Ho5S7 (C2/m)
functional: r²SCAN
formation energy: -2.4 eV per atom

Ba₄TeSeI₂ (P2/m)
functional: r2SCAN+rVV10
mean on site force constant (Ba): 59 N/m
mean on site force constant (Te): 78 N/m
mean on site force constant (Se): 63 N/m
mean on site force constant (I): 47 N/m

BiBa₃Sb (P2₁/c)
functional: r2SCAN with spin–orbit coupling
valence spin splitting: 0.00 meV
valence spin splitting coefficient α: 0.00 eV Å
conduction spin splitting: 0.00 meV
conduction spin splitting coefficient α: 0.00 eV Å

VBaAsO₆ (P3̄1m)
functional: HSE
density: 4.901 g/cm³
mean distance to the nearest neighbour: 1.939 Å
lattice constant a: 4.948 Å
lattice constant c: 11.48 Å

Zn₂PdY₃ (P4/mmm), [001] axis strained uniaxially by -2.4%
functional: r²SCAN
lattice constant a: 3.573 Å
lattice constant c: 10.32 Å
density: 6.350 g/cm³
mean distance to the nearest neighbour: 3.043 Å
shortest distance from Zn to its first shell of neighbours: 3.052 Å
longest distance from Zn to its first shell of neighbours: 3.573 Å

Hf3.75Sc1.25Ge4 (Pnma), random alloy
functional: r²SCAN
mixing energy: 13.8 meV/atom
interaction parameter: 0.132 eV per shared site
net spin moment: 0.00 μB/atom
density: 9.95 g/cm³
volume above Vegard's law: -0.3 %

RuSc₂BiO₈ (Cmmm)
functional: r²SCAN
remark: without LO-TO splitting
highest zone-center phonon: 751 cm⁻¹

Cs₄HFBr₂ (P2/m)
functional: EV93
remark: doubtful
hole mass (harmonic mean over directions): 2.830 m_e

Ga₃In₄P₅Sb₂ (R3m)
functional: r²SCAN
lattice constant a: 3.812 Å
lattice constant c: 70.36 Å
density: 6.003 g/cm³
mean distance to the nearest neighbour: 2.672 Å

BeZnSe₂ (Pna2₁), n-type carriers
functional: r2SCAN with spin–orbit coupling
Seebeck coefficient at 900 K (doping 1e+18 per cm³): -657 μV/K
Seebeck coefficient at 900 K (doping 1e+19 per cm³): -463 μV/K
Seebeck coefficient at 900 K (doping 1e+20 per cm³): -288 μV/K
Seebeck coefficient at 900 K (doping 1e+21 per cm³): -139 μV/K

Pd3Nb6S16Br2 (P1), far pair
functional: r²SCAN
remark: doubtful: it includes the strain energy of another functional's geometry
interaction energy of the pair (negative for attraction): -0.196 eV

Ba13Sn8Si6As22 (I-42m), Sb on Sn's site
functional: r2SCAN+rVV10 with HSE06 band edges
remark: further charges may be stable
transition level above valence band (+1/-1): 0.78 eV
transition level below conduction band (+1/-1): 0.39 eV

CaMgTe₂O₆ (C2/c)
functional: r²SCAN
elastic constant (C11): 57.3 GPa
elastic constant (C12): 33.5 GPa
elastic constant (C13): 15.1 GPa
elastic constant (C22): 65.6 GPa
elastic constant (C23): 21.5 GPa
elastic constant (C33): 92.5 GPa

amorphous Al2SiO5, interstitial F, mean over sites, Fermi level at the valence band's top, against F2 molecules
functional: HSE
remark: this method failed its lab check; a learned potential made the glass; HSE06 spreads holes too much in silica
formation energy (charge -1): 0.13 eV

Tl₂YEu (P4/mmm)
functional: r²SCAN
nearest neighbours (Y–Tl): 3.28 Å
nearest neighbours (Eu–Tl): 3.43 Å

NiP₂S₆ (C2), absolute temperature 300 K
functional: r2SCAN+rVV10
median speed (heat carriers along the worst direction): 1.8 km/s
median lifetime (heat carriers along the worst direction): 39 ps